DFT (r2SCAN) predicts that LaMnInSe₃ [Cmcm] has a mean-field transition temperature TMF of 164 K, a ΘCW of -229 K, an energy span of the magnon dispersion of 20 meV and a maximum spin-wave velocity of 13 km/s.
DFT (r2SCAN) gives Cs₂MnI₆ [Fm-3m] a mean-field transition temperature TMF of 147 K, a ΘCW of 147 K and an energy span of the magnon dispersion of 32 meV.
r2SCAN+U gives K₂GeVF₆ [P-1] a mean-field transition temperature TMF of 1.8 K, a ΘCW of 1.8 K and an energy span of the magnon dispersion of 0.55 meV.
DFT (r2SCAN) gives Y3MgFe [C2/m] (remark: With all its spins parallel, the crystal lies 24 meV per spin above this order in r2SCAN, which is far more than in the model. So its spins don't follow the model, and none of these values can be relied on) a mean-field transition temperature TMF of 1240 K, a ΘCW of 1210 K, an energy span of the magnon dispersion of 374 meV, a maximum spin-wave velocity of 14 km/s and a smallest spin wave velocity of 4.4 km/s.
DFT (r2SCAN) predicts that Y₆VBi₂ [P-62m] has a mean-field transition temperature TMF of 876 K, a ΘCW of 876 K and an energy span of the magnon dispersion of 272 meV.
DFT (r2SCAN) gives HfTi5Pt6 [Cmmm] a mean-field transition temperature TMF of 366 K and an energy span of the magnon dispersion of 668 meV.
DFT (r2SCAN) predicts that ScNi₄Au [F-43m] has a mean-field transition temperature TMF of 190 K, a ΘCW of 190 K and an energy span of the magnon dispersion of 511 meV.
DFT (r2SCAN) gives AuCrGeSe3 [Cmcm] a mean-field transition temperature TMF of 143 K and an energy span of the magnon dispersion of 48 meV.